Calculated properties

Hf2CrAl3 [R-3m] was studied in r²SCAN, where its formation energy equals -0.42 eV atom⁻¹.
La<sub>2</sub>N<sub>5</sub>TaTi [Cmc2<sub>1</sub>] was studied in r²SCAN, where its formation energy equals -1.58 eV atom⁻¹.
CSc<sub>2</sub>SiY [P4/mmm] was studied in MACE-MPA-0 (machine-learned potential), where its formation energy equals -0.63 eV atom⁻¹.
Ga<sub>2</sub>InRu [P-42<sub>1</sub>m] was studied in r²SCAN+rVV10, where its formation energy equals -0.34 eV atom⁻¹.